Rh₂PtCuAl₄ in C222
functional: vdW-DF3-opt1
unit cell volume: 218.6 Å³
number of formula units Z: 2

Ir₂Pt in P-3m1
functional: DFT-LDA
unit cell volume: 42.21 Å³
number of atoms in the cell: 3

Ca₂(SeO₃)(SeO₄) in P-1
functional: r²SCANh
unit cell volume (Z = 2): 310.0 Å³
volume per atom: 14.09 Å³

Ca4Nb2O9 in P21/c
functional: r2SCAN meta-GGA
unit cell volume (60 atoms): 766.8 Å³

niobium oxydichloride in P2/c
functional: r2SCAN meta-GGA
unit cell volume (16 atoms): 342.1 Å³
volume per atom: 21.38 Å³

Sc₄Zr₂Bi₂ON in I4/mmm
functional: GGA-PBEsol
unit cell volume: 356.2 Å³
number of formula units Z: 2

Ag₄Cl₂IBr in I-4
functional: r2SCAN meta-GGA
unit cell volume: 474.2 Å³
number of atoms in the cell: 16

Ag₂Cu₂Al₅In₃ in Fmm2
functional: PET-OMat-S (machine-learned potential)
unit cell volume (48 atoms): 939.8 Å³

SnBi₂Sb in C2/m
functional: MACE-MPA-0 (machine-learned potential)
unit cell volume (Z = 2): 257.2 Å³

Mg2CoH7 in Fm-3m
functional: GGA-PBE
unit cell volume (40 atoms): 266.4 Å³
volume per atom: 6.660 Å³

CrFeSeTe in P3m1
functional: MACE-MPA-0 (machine-learned potential)
unit cell volume (4 atoms): 77.53 Å³

bismuth(III) telluride in Fdd2
functional: GGA-PBEsol
unit cell volume: 1369 Å³
number of atoms in the cell: 40